DFT results

Calculations on MgZrPd2Bi2 (space group I-42d) with r2SCAN (remark: without LO-TO splitting) yield a highest Γ-point phonon frequency of 199 cm^-1.
Calculations on CoNi6Cu5 (space group Immm, No. 71) with PET-OMat-S (machine-learned potential) (remark: without LO-TO splitting) yield a highest Γ-point phonon frequency of 280 cm^-1.
With MACE-MPA-0 (machine-learned potential), we obtain for VFe2Rh (space group I4/mmm, No. 139) (remark: without LO-TO splitting) a highest Γ-point phonon frequency of 227 cm^-1.
Calculations on LaMnF5 (space group C2/c, No. 15) with r2SCAN+U (remark: without LO-TO splitting) yield a highest Γ-point phonon frequency of 492 cm^-1.